DFT results

VRh4Pt [Cmmm] / r²SCAN / unit-cell volume (12 atoms) 165.6 Å³ / volume per atom 13.80 Å³
MgPd2Cu [P4/mmm] / HSE12s / unit-cell volume (Z = 1) 57.99 Å³ / volume per atom 14.50 Å³
SrFe2Si2 [I4/mmm] / r²SCAN / unit-cell volume 172.8 Å³ / number of formula units Z 2 / volume per atom 17.28 Å³
Ni9Pt [P2/m] / r²SCAN / unit-cell volume 556.5 Å³ / number of formula units Z 5
Pb3CdSe4 [R-3m] / PET-MAD-S 1.6 (machine-learned potential) / unit-cell volume (hexagonal axes, 24 atoms) 666.8 Å³
TiMnCo2Sb2 [I-42d] / GGA-PBE / unit-cell volume (Z = 4) 405.1 Å³
PtHf2S5 [P6_3/mmc] / r2SCAN+rVV10 / unit-cell volume 372.3 Å³ / number of formula units Z 2 / volume per atom 23.27 Å³
Cr3Pt2Au3 [Cmmm] / r²SCAN (remark: not the ground state) / unit-cell volume 257.0 Å³ / number of atoms in the cell 16
Zr3Mg [Pmmm] / HISS / unit-cell volume 93.50 Å³ / number of formula units Z 1
Hf2Ti2C3 [R-3m] / r²SCAN / unit-cell volume (hexagonal axes) 272.8 Å³ / number of atoms in the cell 21
Ni3Ag2Bi [P-6m2] / GGA-PBEsol / unit-cell volume (Z = 1) 98.83 Å³
NbRh3Ge2 [P4/mmm] / r²SCAN / unit-cell volume (6 atoms) 87.08 Å³
TaWCo6 [P-6m2] / PET-OMat-S (machine-learned potential) / unit-cell volume (Z = 1) 94.00 Å³
Ni2RhPt3 [Cmmm] / r²SCAN / unit-cell volume (24 atoms) 328.3 Å³
GeTe3 [P3m1] / rev-vdW-DF2 / unit-cell volume (Z = 3) 360.0 Å³
W2Re [Fmmm] / SevenNet-l3i5 (machine-learned potential) / unit-cell volume 190.5 Å³ / number of formula units Z 4 / volume per atom 15.87 Å³
Co7Al3 [C2/m] / r²SCAN / unit-cell volume 228.4 Å³ / number of atoms in the cell 20 / volume per atom 11.42 Å³
YZrSb2 [R-3m] / PET-OMAD-S (machine-learned potential) / unit-cell volume (hexagonal axes) 312.1 Å³ / number of formula units Z 3
MgCdZn2O4 [Cmmm] / SevenNet-0 (machine-learned potential) / unit-cell volume (16 atoms) 175.2 Å³ / volume per atom 10.95 Å³
VAs2 [I4/mmm] / r2SCAN+D3(BJ) / unit-cell volume 89.23 Å³ / number of formula units Z 2
Mg2PBr [P-6m2] / SevenNet-0 (machine-learned potential) / unit-cell volume 98.87 Å³ / number of formula units Z 1 / volume per atom 24.72 Å³
CaAu3Ga2 [Cmmm] / r2SCAN+SOC / unit-cell volume (Z = 2) 230.6 Å³
Hg3Zn5S6Te2 [P3m1] / r2SCAN+rVV10+SOC / unit-cell volume 378.3 Å³ / number of formula units Z 1 / volume per atom 23.64 Å³
TiNbN2 [P4/mmm] / LDA / unit-cell volume 39.12 Å³ / number of formula units Z 1 / volume per atom 9.780 Å³